Q: What does GGA-PBE give for WFeP (Pnma)?
A: The density is 12.33 g/cm³, the energy above competing phases is -35 meV/atom, the cohesive energy is 6.05 eV/atom and the states at Fermi level is 0.77 per eV per atom.

Task: estimate the r²SCAN result for orthorhombic Y2Cu2BeSi3 (#38).
Answer: bulk modulus 113 GPa

Q: What does r2SCAN, from the optical spectrum give for rhombohedral YCdSn3P5 (#160)?
A: The plasma energy of the free electrons is 3.05 eV.

Q: What does PBEsol+DMFT at 600 K with a fixed double counting, paramagnetic give for G-phase Nb6Fe16Si7 (#225)?
A: The paramagnet's gap by DMFT is 0.0 eV, the mass enhancement by DMFT is 1.6, the electronic heat capacity coefficient γ by DMFT, per formula unit is 114.5 mJ/(mol K²), the largest instantaneous local moment along one axis by DMFT is 1.88 μB and the paramagnet's largest lasting local moment along one axis by DMFT is 0.6 μB.

Q: What does derived from HSE06 and from r2SCAN's bands fitted to HSE06's (with spin-orbit coupling) give for rhombohedral ZnBe4Se5 (#160) (temperature: 300, bands: hse06, carriers: holes, doping: 19)?
A: The calculated band gap with spin-orbit coupling is 2.90 eV.

Q: What does r²SCAN give for rhombohedral In2SnP2 (#160)?
A: The density is 4.93 g/cm³, the cohesive energy is 3.20 eV/atom and the states at Fermi level is 0.037 per eV per atom.

Task: estimate the r2SCAN+U result for trigonal Ti2TcO6 (#162).
Answer: formation energy -2.7 eV per atom

Task: estimate the r²SCAN result for Lu2Te3 (R-3).
Answer: formation energy -1.6 eV per atom

Task: estimate the r²SCAN result for rhombohedral NbAsSe2 (#166).
Answer: formation energy -0.8 eV per atom

Task: estimate the GGA-PBEsol result for hexagonal TiB2 (under biaxial strain of -3% in the (0001) plane).
Answer: resistivity times mean free path, ρλ (along c) 24.19 10⁻¹⁶ Ω m², energy relative to the unstrained cell 34.81 meV/atom and mean in-plane stress, positive in tension -23.42 GPa

Q: What does GGA-PBEsol give for cubic Li3Cu (#221)?
A: The lowest optical phonon at the zone centre (negative if imaginary) is 192.8 cm⁻¹, the electron-phonon coupling constant λ is 0.437 and the electrons' mean free path at 300 K is 8.277 nm.

Q: What does r2SCAN+rVV10 give for K2PtP2 (Cmcm)?
A: The highest vibration at Γ, without the longitudinal shift is 504 cm⁻¹.